Within SCAN, Mg$_2$CaLi in P4/mmm, no. 123 is found to have a volume of the conventional unit cell of 102.9 Å³, a number of formula units Z of 1 and a volume per atom of 25.71 Å³.